DFT results

27R-SiC (space group R3m) (-1.6% biaxial strain in the (0001) plane) was studied in DFT (r2SCAN), where its (0001) out-of-plane strain equals 0.296 %.
Mg<sub>5</sub>ZnS<sub>2</sub>Te<sub>4</sub> (space group No. 156) (+2.4% biaxial strain in the (0001) plane) was studied in hybrid DFT (HSE06), where its (0001) out-of-plane strain equals -1.651 %.
Within DFT (r2SCAN), SnGeSi (space group No. 156) (-2% biaxial strain in the (0001) plane) is found to have a (0001) out-of-plane strain of 0.859 %.
Ca<sub>2</sub>SSe (space group No. 166) (+0.75% biaxial strain in the (0001) plane) was studied in DFT (r2SCAN), where its (0001) out-of-plane strain equals -0.527 %.
the thallium zirconium fluoride Tl<sub>2</sub>ZrF<sub>6</sub> (space group No. 164) (+2% biaxial strain in the (0001) plane) was studied in DFT (r2SCAN), where its (0001) out-of-plane strain equals -1.925 %.
Within DFT (r2SCAN), TiMo<sub>2</sub>Si<sub>2</sub>C<sub>5</sub> (space group No. 160) (+2% biaxial strain in the (0001) plane) is found to have a (0001) out-of-plane strain of -1.358 %.
Within r2SCAN+rVV10, the nickel platinum oxide NiPt<sub>3</sub>O<sub>8</sub> (space group No. 164) (+0.75% biaxial strain in the (0001) plane) is found to have a (0001) out-of-plane strain of -0.975 %.
magnesite (magnesium carbonate) (space group No. 167) (+0.75% biaxial strain in the (0001) plane) was studied in DFT-PBEsol, where its (0001) out-of-plane strain equals -0.598 %.
Within DFT-PBEsol, the manganese palladium nickel antimonide Mn<sub>2</sub>PdNiSb<sub>2</sub> (space group No. 160) (+1% biaxial strain in the (0001) plane) is found to have a (0001) out-of-plane strain of -0.967 %.
V<sub>2</sub>Re<sub>7</sub> intermetallic (space group No. 164) (-0.8% biaxial strain in the (0001) plane) was studied in DFT (r2SCAN), where its (0001) out-of-plane strain equals 0.662 %.
Within r2SCAN+D3(BJ), HfSn3SSe7 (space group P3m1) (+2.4% biaxial strain in the (0001) plane) is found to have a (0001) out-of-plane strain of -1.861 %.
Within DFT-PBEsol, the calcium zinc arsenide CaZn<sub>2</sub>As<sub>2</sub> (space group No. 164) (-2% biaxial strain in the (0001) plane) is found to have a (0001) out-of-plane strain of 1.148 %.
BaNiCu2 (space group R3m) (-1% biaxial strain in the (0001) plane) was studied in DFT (r2SCAN), where its (0001) out-of-plane strain equals 0.460 %.